First-principles data

At the HSE06, with r2SCAN's spin-orbit correction level, monoclinic Cu2MgGeSe4 (space group #7) (light: sun, lifetime: 1, gap: HSE06, bands: semilocal) shows a calculated energy gap of the cell's light-absorbing material of 1.32 eV.